Calculated properties

Ti3GeO4 (Imm2) | GGA-PBEsol | conventional cell volume: 169.5 Å³ | number of atoms in the cell: 16 | volume per atom: 10.59 Å³
trigonal ordered ZnTe0.5Se0.5 (P3m1) | r²SCAN | conventional cell volume (8 atoms): 205.3 Å³ | volume per atom: 25.66 Å³
cubic KTaN2 (Fd-3m) | r²SCAN | conventional cell volume: 693.4 Å³ | number of formula units Z: 8
antifluorite disodium selenide (Fm-3m) | GGA-PBE | conventional cell volume (12 atoms): 320.3 Å³ | volume per atom: 26.69 Å³
MgCdSe2 (I-42d) | SevenNet-l3i5+D3(BJ) (machine-learned potential) | conventional cell volume: 437.0 Å³ | number of atoms in the cell: 16
tetragonal NbRh2Zn (I4/mmm) | GGA-PBEsol | conventional cell volume: 114.5 Å³ | number of atoms in the cell: 8 | volume per atom: 14.32 Å³
triclinic LuBi(BO3)2 (P-1) | GGA-PBEsol | conventional cell volume (Z = 2): 233.6 Å³ | volume per atom: 11.68 Å³
rhombohedral Sc5Ga3O12 (R3) | MACE-MPA-0 (machine-learned potential) | conventional cell volume (hexagonal axes, Z = 3): 673.1 Å³
tetragonal ScVIr6 (P4/mmm) | SOGGA | conventional cell volume: 112.9 Å³ | number of atoms in the cell: 8
trigonal Ni3PdInBi (P3m1) | GGA-PBEsol | conventional cell volume: 88.64 Å³ | number of atoms in the cell: 6
Fe2CoNi (R3m) | GGA-PBE | conventional cell volume (hexagonal axes): 136.4 Å³ | number of atoms in the cell: 12
Fe3CoPtNi (Amm2) | EAM (force field) | conventional cell volume: 139.3 Å³ | number of formula units Z: 2